Computed values

According to r2SCAN, GaZn2Ba (#38) has a formation enthalpy of -0.32 eV per atom.
At the r2SCAN level, AlW6V2 (#12) shows a computed E_g (with SOC) of 0.00 eV.